Ag3O [P-31m]
functional: optB86b-vdW
cell volume V (8 atoms): 121.8 Å³

MnNi5Ga2 [#139]
functional: MACE-MPA-0 (machine-learned potential)
remark: not the ground state
unit cell volume: 191.0 Å³
number of formula units Z: 2
volume per atom: 11.94 Å³

Fe5Al6 [#139]
functional: r2SCAN
cell volume: 271.3 Å³
number of formula units Z: 2

HfPtSb [#216]
functional: r2SCAN
unit cell volume (Z = 4): 262.1 Å³

Cd5SSe3Te [#160]
functional: r2SCAN
unit cell volume (hexagonal axes): 879.6 Å³
number of formula units Z: 3
volume per atom: 29.32 Å³

Ni4Ga3Si [#146]
functional: r2SCAN
unit cell volume (hexagonal axes, Z = 3): 286.1 Å³

PtTiGeSi [P4mm]
functional: r2SCAN+rVV10
unit-cell volume: 60.67 Å³
number of atoms in the cell: 4
volume per atom: 15.17 Å³

TaCrMo4N6 [#156]
functional: PET-OMat-S (machine-learned potential)
volume of the unit cell (Z = 1): 119.6 Å³